Crystal	Symmetry	Functional	Remark	Result
FeMnVTi	F-43m, #216	DFT-r2SCAN	-	unit cell volume (16 atoms) 213.1 Å³
ZnHgCd2S4	P-4m2, #115	DFT (LDA)	-	unit cell volume 181.4 Å³; number of atoms in the cell 8
CdNa2O2	Pbcn, #60	DFT-HSE06	-	unit cell volume 294.2 Å³; number of formula units Z 4; volume per atom 14.71 Å³
Ni3In2Sn	R32	DFT-HSE06	-	unit cell volume (hexagonal axes) 618.8 Å³; number of atoms in the cell 36
YNi3Ge3	P4/nmm	DFT-r2SCAN	-	unit cell volume 209.0 Å³; number of atoms in the cell 14
Ti2Zr3NbN6	P-3m1, #164	HSE12	-	unit cell volume (12 atoms) 129.0 Å³
Al2GaInAs2Sb2	Pm, #6	PET-OMat-S+D3(BJ) (machine-learned potential)	-	unit cell volume (8 atoms) 218.4 Å³
GaInZnGeN4	Pm, #6	HISS+SOC	-	unit cell volume (8 atoms) 97.08 Å³; volume per atom 12.13 Å³
ZnPdLa2	P2_1/m, #11	PET-MAD-S 1.6 (machine-learned potential)	doubtful: it relaxed to a cell whose proportions differ from the given one's by over 8%	unit cell volume 210.5 Å³; number of formula units Z 2
CuAuZrHf	Cmm2, #35	SevenNet-0 (machine-learned potential)	-	unit cell volume 147.2 Å³; number of atoms in the cell 8
Fe5Gd2B2C2	C2/m, #12	PBE+U	-	unit cell volume 263.3 Å³; number of formula units Z 2
Y5ZnTe4	I4/m	r2SCAN+rVV10	-	unit cell volume 567.8 Å³; number of atoms in the cell 20